Calculated properties

According to DFT-r2SCAN, Co1 Ge1 Nb4 in No. 124 has an interband ε2 at 0.5 eV of 70, an interband ε2 at 0.75 eV of 53, an interband ε2 at 1 eV of 50, an interband ε2 at 1.25 eV of 38, an interband ε2 at 1.5 eV of 34 and an interband ε2 at 2 eV of 31.
At the DFT-r2SCAN level, LaRh6Ge4 in P-6m2 shows a C11 of 296 GPa, a C12 of 128 GPa, a C13 of 147 GPa, a C33 of 272 GPa and a C44 of 92.0 GPa.
At the DFT-PBEsol level, Cu3 Nb1 in No. 129 (remark: doubtful) shows a density of states within about 0.2 eV of the Fermi energy of 0.502 states/eV per atom.
According to DFT-r2SCAN, Sc6Ga5Al in Immm has a Sc–Ga nearest-neighbor distance of 2.86 Å and a Sc–Al nearest-neighbor distance of 2.92 Å.
At the r2SCAN+rVV10 level, Y5Bi3 in Pnma shows a magnetization M of 0.00 μ_B/atom.
According to DFT-HSE06, Am1 F1 I1 in No. 129 has a theoretical direct band gap of 2.73 eV.
At the r2SCAN+rVV10 level, BaCaRh2Si2 in P4mm shows a theoretical bandgap of 0.00 eV.
At the optB88-vdW level, Co1 Mo2 Si2 in No. 12 (remark: doubtful: it includes the strain energy of another functional's geometry) shows a formation energy per atom of -0.24 eV per atom.